Computed values

thortveitite-type Mn2P2O7 (space group C2/m) by PBEsol+U (remark: not the ground state) → magnetic moment 10.00 μB/formula unit